We ran PBEsol on Mg2Be2TeSe3 [R3m] and found that its volume of the conventional unit cell (hexagonal axes) is 545.8 Å³ and its number of atoms in the cell is 24. We ran r2SCAN+SOC on Ta₄Pd₃Pt₃ [Cmmm] and found that its unit cell volume (Z = 2) is 318.4 Å³. When MnC2O5 [Fd-3m] is calculated with r2SCAN+U+rVV10, the volume of the conventional unit cell is 1078 Å³ and the number of atoms in the cell is 128. We ran PET-OMat-S (machine-learned potential) on Au2AlFeO4 [R-3m] and found that its volume of the conventional unit cell (hexagonal axes) is 279.8 Å³, its number of atoms in the cell is 24 and its volume per atom is 11.66 Å³. When Ca₂ZrO₄ [P2₁/c] is calculated with r2SCAN, the cell volume is 197.4 Å³ and the number of atoms in the cell is 14. When BaBeF₄ (barium tetrafluoroberyllate) [I4₁/a] is calculated with r2SCAN, the unit cell volume (Z = 4) is 335.5 Å³. When Cd₃BeS₃Se [P4/mmm] is calculated with r2SCAN, the cell volume V (8 atoms) is 156.6 Å³. We ran r2SCAN on Li₂Hf₃Os₂In₂ [I4/mmm] and found that its unit cell volume (Z = 2) is 333.7 Å³. We ran PBEsol on Sc5As4Te [Immm] and found that its cell volume V (20 atoms) is 415.5 Å³. We ran r2SCAN on Nb₂Mo₄IrPt [Pm] and found that its cell volume is 128.0 Å³ and its number of atoms in the cell is 8. When TaWN₂ [P6̄m2] is calculated with LDA, the unit-cell volume (4 atoms) is 40.65 Å³ and the volume per atom is 10.16 Å³. We ran PET-OMat-S (machine-learned potential) on ZrSi [Cmmm] and found that its cell volume V is 72.78 Å³, its number of formula units Z is 2 and its volume per atom is 18.20 Å³. We ran HSEsol on TiMo₂Al₂ [P4/mbm] and found that its volume of the unit cell (Z = 2) is 149.9 Å³. When NiCuZn [Imm2] is calculated with r2SCAN, the cell volume is 69.48 Å³ and the number of formula units Z is 2. We ran PBEsol on LiAg2SO4F [P-42m] and found that its cell volume V is 113.1 Å³ and its number of atoms in the cell is 9. When Y₂V₂O₇ [Fd3̄m] is calculated with r2SCAN+U, the cell volume (Z = 8) is 1001 Å³. When NiFeOF₃ [P2₁] is calculated with r2SCAN+U, the volume of the conventional unit cell (12 atoms) is 133.3 Å³. When In₄GaP₂Sb₃ [Cm] is calculated with PBE+D3, the unit cell volume is 609.5 Å³ and the number of formula units Z is 2. We ran r2SCAN on ZrFePd6 [P4/mmm] and found that its unit-cell volume (Z = 1) is 121.8 Å³. We ran r2SCAN on CoRu₂Ir₃ [P2₁/m] and found that its volume of the conventional unit cell is 161.6 Å³ and its number of formula units Z is 2. When CoZn2Te3 [Imm2] is calculated with PBE, the volume of the unit cell is 338.6 Å³, the number of atoms in the cell is 12 and the volume per atom is 28.22 Å³. We ran PBEsol on ScAlGe [Cmcm] and found that its cell volume V is 210.7 Å³ and its number of formula units Z is 4. When SrAgSi₃ [Fmm2] is calculated with SG4, the cell volume (20 atoms) is 382.8 Å³. We ran PET-MAD-S 1.6 (machine-learned potential) on Sc3Ru2Cu [P4/mmm] and found that its volume of the unit cell (6 atoms) is 99.41 Å³ and its volume per atom is 16.57 Å³. When CdSnO₂ [Pmm2] is calculated with SevenNet-l3i5+D3(BJ) (machine-learned potential), the unit cell volume (16 atoms) is 252.2 Å³ and the volume per atom is 15.76 Å³. When Zn3MnO4 [R3m] is calculated with r2SCAN+U+rVV10, the volume of the unit cell (hexagonal axes) is 288.7 Å³ and the number of formula units Z is 3. When FePdNi6 [P4/mmm] is calculated with EAM (force field), the unit cell volume (Z = 1) is 92.34 Å³. We ran PET-MAD-S 1.6+D3(BJ) (machine-learned potential) on KHgPS₄ [I4̄] (remark: doubtful: it relaxed to a cell whose proportions differ from the given one's by over 8%) and found that its cell volume V (14 atoms) is 405.3 Å³. We ran r2SCAN+rVV10 on Se [P212121] and found that its unit cell volume is 507.8 Å³, its number of atoms in the cell is 16 and its volume per atom is 31.74 Å³. When Na₂RaSnSe₄ [I4̄2m] is calculated with r2SCAN, the volume of the conventional unit cell (Z = 2) is 497.2 Å³. When Ru2GaSn [P4/mmm] is calculated with r2SCAN, the cell volume V (4 atoms) is 59.92 Å³. We ran MACE-MPA-0+D3(BJ) (machine-learned potential) on Bi2Sb2Se3Te3 [R3m] and found that its unit-cell volume (hexagonal axes) is 903.4 Å³ and its number of formula units Z is 3.